Computed values

Compound; Space group; Functional; Cell volume per atom [Å3/atom]
TlCuHgBr4; P21/m; r2SCAN+rVV10; 28.1